DFT results

According to r2SCAN, SrPtAuSn2(1 0 1) surface (space group P4/nmm) (AuSn termination above PtSn and, on the other side, 2 Sr termination above AuSn) has a mean surface energy of 0.85 J/m² and a mean tensile surface stress averaged over directions of 0.8 N/m.